Calculated properties

Compound & Symmetry & Functional & Lowest zone-centre optic mode frequency (negative when imaginary) [cm^-1] \\
\hline
PdNb$_{3}$Ta$_{2}$ & Cmmm & DFT-PBEsol & 105.0 \\